{"formula": "RaRbF6", "sg": "P3", "xc": "r2SCAN+SOC", "formation energy per atom [eV/atom]": -2.20}
{"formula": "Dy2Te4O11", "sg": "C2/c", "xc": "r2SCAN", "formation energy per atom [eV/atom]": -2.01}